First-principles data

formula & symmetry & method & result \\
\hline
Zr2Ni6Ge & P-3m1, trigonal & r2SCAN meta-GGA & electric field gradient Vzz at Zr -0.46 ×10²¹ V/m²; (Vxx − Vyy)/Vzz at the Zr site 0.00; Zr NQCC (absolute value) 1.95 MHz; highest Zr NQR frequency 0.585 MHz; electric field gradient Vzz at Ni -2.52 ×10²¹ V/m²; (Vxx − Vyy)/Vzz at the Ni site 0.75 \\
LaCo2C2 & I4/mmm, tetragonal & r2SCAN meta-GGA & electric field gradient Vzz at La -17.7 ×10²¹ V/m²; (Vxx − Vyy)/Vzz at the La site 0.00; La NQCC (absolute value) 88.0 MHz; highest La NQR frequency 18.9 MHz; electric field gradient Vzz at Co -1.06 ×10²¹ V/m²; (Vxx − Vyy)/Vzz at the Co site 0.00 \\
Ra2ZnSb2 & Ibam, orthorhombic & r2SCAN+rVV10 & electric field gradient Vzz at Ra 8.78 ×10²¹ V/m²; (Vxx − Vyy)/Vzz at the Ra site 0.88; electric field gradient Vzz at Zn 0.31 ×10²¹ V/m²; (Vxx − Vyy)/Vzz at the Zn site 0.72; Zn NQCC (absolute value) 0.925 MHz; highest Zn NQR frequency 0.256 MHz \\
SrMn4P2 & Cmmm, orthorhombic & r2SCAN meta-GGA & electric field gradient Vzz at Sr -2.22 ×10²¹ V/m²; (Vxx − Vyy)/Vzz at the Sr site 0.13; Sr NQCC (absolute value) 16.3 MHz; highest Sr NQR frequency 2.72 MHz; electric field gradient Vzz at P -0.75 ×10²¹ V/m²; (Vxx − Vyy)/Vzz at the P site 0.13 \\
La3MgPd8 & R3m, rhombohedral & r2SCAN meta-GGA & electric field gradient Vzz at Mg -0.46 ×10²¹ V/m²; (Vxx − Vyy)/Vzz at the Mg site 0.00; Mg NQCC (absolute value) 2.20 MHz; highest Mg NQR frequency 0.659 MHz \\
Mg4Pd5Zn & P4/mmm & r2SCAN meta-GGA & electric field gradient Vzz at Zn -1.45 ×10²¹ V/m²; (Vxx − Vyy)/Vzz at the Zn site 0.00; Zn NQCC (absolute value) 4.28 MHz; highest Zn NQR frequency 1.28 MHz \\
Ba2AgCuS2F2 & P-4m2 & r2SCAN meta-GGA & electric field gradient Vzz at Cu 0.63 ×10²¹ V/m²; (Vxx − Vyy)/Vzz at the Cu site 0.00; Cu NQCC (absolute value) 3.35 MHz; highest Cu NQR frequency 1.68 MHz; electric field gradient Vzz at S -0.97 ×10²¹ V/m²; (Vxx − Vyy)/Vzz at the S site 0.66 \\
WNi3Pt4 & I4/mmm, tetragonal & r2SCAN meta-GGA & electric field gradient Vzz at W -8.39 ×10²¹ V/m²; (Vxx − Vyy)/Vzz at the W site 0.00 \\
Y3InN2 & P6_3/mmc, hexagonal & r2SCAN meta-GGA & electric field gradient Vzz at In -32.0 ×10²¹ V/m²; (Vxx − Vyy)/Vzz at the In site 0.00; In NQCC (absolute value) 597 MHz; highest In NQR frequency 99.5 MHz; electric field gradient Vzz at N 0.31 ×10²¹ V/m²; (Vxx − Vyy)/Vzz at the N site 0.00 \\
Tl2Pb2OsO6 & C2/m, monoclinic & r2SCAN meta-GGA & electric field gradient Vzz at Tl 13.7 ×10²¹ V/m²; (Vxx − Vyy)/Vzz at the Tl site 0.54; electric field gradient Vzz at Pb 28.8 ×10²¹ V/m² \\
Ce2NCl2F & Ibam & r2SCAN+U & electric field gradient Vzz at N 0.67 ×10²¹ V/m²; (Vxx − Vyy)/Vzz at the N site 0.68; N NQCC (absolute value) 0.333 MHz; highest N NQR frequency 0.306 MHz; electric field gradient Vzz at Cl -0.95 ×10²¹ V/m²; (Vxx − Vyy)/Vzz at the Cl site 0.98 \\
MnTi2O4 & I4_1/a, tetragonal & r2SCAN+U & electric field gradient Vzz at Mn 0.45 ×10²¹ V/m²; (Vxx − Vyy)/Vzz at the Mn site 0.00; Mn NQCC (absolute value) 3.57 MHz; highest Mn NQR frequency 1.07 MHz; electric field gradient Vzz at Ti 4.35 ×10²¹ V/m²; (Vxx − Vyy)/Vzz at the Ti site 0.19 \\
AgZnF3 & Pm-3m, cubic & r2SCAN meta-GGA & electric field gradient Vzz at Ag 0.00 ×10²¹ V/m²; electric field gradient Vzz at Zn 0.00 ×10²¹ V/m²; electric field gradient Vzz at F 7.03 ×10²¹ V/m²; (Vxx − Vyy)/Vzz at the F site 0.00 \\
Cs2NaCrBr6 & P-3m1 & r2SCAN+U+rVV10 & electric field gradient Vzz at Cs 4.30 ×10²¹ V/m²; (Vxx − Vyy)/Vzz at the Cs site 0.00; Cs NQCC (absolute value) 0.357 MHz; highest Cs NQR frequency 0.076 MHz; electric field gradient Vzz at Na -0.32 ×10²¹ V/m²; (Vxx − Vyy)/Vzz at the Na site 0.00 \\
Pd14CuSn & Amm2, orthorhombic & r2SCAN meta-GGA & electric field gradient Vzz at Cu 3.41 ×10²¹ V/m²; (Vxx − Vyy)/Vzz at the Cu site 0.07; Cu NQCC (absolute value) 18.1 MHz; highest Cu NQR frequency 9.07 MHz; electric field gradient Vzz at Sn 3.82 ×10²¹ V/m²; (Vxx − Vyy)/Vzz at the Sn site 0.83 \\
Au3In2Sn & P21/m & r2SCAN meta-GGA & electric field gradient Vzz at Sn 4.07 ×10²¹ V/m²; (Vxx − Vyy)/Vzz at the Sn site 0.34 \\